DFT results

Calculations on a self-trapped electron polaron in trigonal CaZn2As2 (space group P-3m1) with r2SCAN (remark: no self-trapped carrier was found) yield a trapping energy of 0.00 eV.
With HSE06, we obtain for trigonal NaInThBr6 (space group P-31c) a calculated least direct gap of 3.81 eV, a calculated band gap with spin-orbit coupling of 3.53 eV and a calculated least direct gap with spin-orbit coupling of 3.76 eV.
Calculations on BaMg2Pd2Ga2 (space group R-3m) with r2SCAN yield a colour CIELAB (L*) of 81, a colour CIELAB (a*) of -2, a colour CIELAB (b*) of 23 and a colour CIELAB (C*) of 23.
Calculations on trigonal Ti4Ge2CN (space group P-3m1) with r2SCAN yield a plasma frequency of 4.76 eV, a rms Fermi velocity of 5.39 ×10⁵ m/s, a resistivity times mean free path of 12.4 ×10⁻¹⁶ Ω m², a lowest plasma frequency of 3.43 eV, a highest plasma frequency of 5.30 eV and a resistivity times mean free path along best axis of 10.1 ×10⁻¹⁶ Ω m².
With r2SCAN with HSE06's shift, we obtain for zirconium aluminum oxide glass (Zr0.64Al0.36O1.82) (remark: a learned potential made the glass) a calculated Tauc gap of 5.319 eV and a refractive index at 633 nm of 2.051.
With r2SCAN, we obtain for monoclinic MnRhTe4 (space group P21/c) (remark: the magnetic order is undecided) a net magnetic moment of 0.0 μB/atom.
Calculations on tetragonal ordered In0.5Al0.5Sn (space group P4/mmm) with LDA (remark: doubtful) yield a mean Fermi velocity of 10.83 10⁵ m/s.
With HSE06, we obtain for niobium incorporated on the titanium sublattice in orthorhombic TiGeO4 (space group Cmmm) (remark: further charges may be stable) a transition level above valence band (+1/0) of 2.74 eV and a transition level below conduction band (+1/0) of 0.15 eV.
Calculations on lithium incorporated on the magnesium sublattice in orthorhombic Mg2InPN4 (space group Pmn21) (in equilibrium with the phases into which the crystal would decompose) with r2SCAN with HSE06 band edges (remark: further charges may be stable) yield a formation energy with Fermi level in mid gap of 1.00 eV.
Calculations on monoclinic Hf2GeS4Se2 (space group Cm) (-1.5% uniaxial strain along [010]) with SevenNet-0+D3(BJ) (machine-learned potential) yield an energy relative to the unstrained cell of 1.468 meV/atom and a uniaxial stress, positive in tension of -1.447 GPa.
With r2SCAN+rVV10, we obtain for tetragonal LaGaBi2 (space group P4/mmm) a mean Bader charge (La) of 1.41 e, a mean Bader charge (Ga) of -0.25 e and a mean Bader charge (Bi) of -0.58 e.
With r2SCAN, we obtain for amorphous Si0.8Sc0.2O1.63N0.18 on monolayer WSe2 (remark: a learned potential made the glass; this method failed its lab check) an insulator density of 2.498 g/cm³ and an insulator's optical permittivity of 2.560.
With r2SCAN+rVV10, we obtain for tetragonal La2SbN (space group P4/nmm) a reflectance (450 nm) of 35 %, a reflectance (550 nm) of 35 %, a reflectance (633 nm) of 35 % and a reflectance (650 nm) of 35 %.
Calculations on triclinic C20H20F6O4PS12 (space group P-1) with r2SCAN+rVV10 yield a colour CIELAB (L*) of 39, a colour CIELAB (a*) of 0.00, a colour CIELAB (b*) of -7 and a colour CIELAB (C*) of 7.
With r2SCAN, we obtain for rhombohedral Ta2Co3Ni(02-21) surface (space group R-3m) a work function of 4.4 eV.
With r2SCAN with HSE06 band edges, we obtain for nitrogen incorporated on the oxygen sublattice in β-calcium metasilicate (space group P-1) (site 2i at 0.27 0.32 0.28) an emission width at 300 K (electron capture at charge 0) of 0.85 eV.
Calculations on holes in monoclinic SnGeO3 (space group P21/c) with HSE06 with spin–orbit coupling yield a Seebeck coefficient at 300 K (doping 1e+18 per cm³) of 569 μV/K, a Seebeck coefficient at 300 K (doping 1e+19 per cm³) of 372 μV/K, a Seebeck coefficient at 300 K (doping 1e+20 per cm³) of 187 μV/K and a Seebeck coefficient at 300 K (doping 1e+21 per cm³) of 49 μV/K.
Calculations on monoclinic C5H14N2O7Se2V (space group P21) with r2SCAN+rVV10 yield an other spins edge below the valence band top of 2.01 eV and an other spins edge above the conduction band bottom of 0.12 eV.
With PBEsol, we obtain for trigonal AlSiCN (space group P3m1) a net magnetic moment of 0.0 μB/atom.
Calculations on TlPS2Se2 (space group P1) with PBEsol yield a bulk modulus of 19 GPa.
Calculations on orthorhombic Ta5Cu (space group Cmmm) with r2SCAN yield a lowest optical phonon at the zone centre (negative if imaginary) of 88.56 cm⁻¹.
Calculations on PdSe2 (space group P21/c) (-1% biaxial strain in the (001) plane) with rVV10 yield an energy relative to the unstrained cell of 0.593 meV/atom and a mean in-plane stress, positive in tension of -0.365 GPa.
With r2SCAN+rVV10 shifted to the HSE06 gap, we obtain for monoclinic CsNpSe2F (space group P21/m) a calculated onset above band gap of 0.31 eV, an onset of direct absorption at 10 per μm of 3.16 eV, a direct absorption at 589 nm of 0.00 per μm and an efficiency of an ideal solar cell 0.5 μm thick by direct absorption of 14.4 %.
With r2SCAN, we obtain for cubic CoScTe (space group F-43m) a volume of 18 Å³/atom.